Computed values

1. VRu3 (I4/mmm), on the lattice of VNi3: WC density of states within about 0.2 eV of the Fermi level 0.792 states/eV per atom, mean Fermi velocity 5.783 10⁵ m/s